DFT results

CsFeMo2O8 (P-3m1) was studied in r²SCAN+U, where its volume of the unit cell equals 446.6 Å³ and its number of formula units Z equals 2.